Ti3CaN4 (#194) was studied in DFT (r2SCAN), where its width of the hyperbolic range of photon energy equals 0.00 eV, its chroma C* equals 11, its lightness L* equals 59, its redness a* equals 9, its yellowness b* equals -6 and its least plasma energy over polarisations equals 2.18 eV.

Within DFT (r2SCAN), Y2CH2 (#164) is found to have a width of the hyperbolic range of photon energy of 0.00 eV, a chroma C* of 11, a lightness L* of 61, a redness a* of 4, a yellowness b* of 10 and a share of sunlight that a flat surface absorbs of 69 %.

Within DFT (r2SCAN), Ni5La2C3 (#127) is found to have a width of the hyperbolic range of photon energy of 0.00 eV, a chroma C* of 3, a lightness L* of 71.3, a redness a* of 3, a yellowness b* of 1 and a share of sunlight that a flat surface absorbs of 51 %.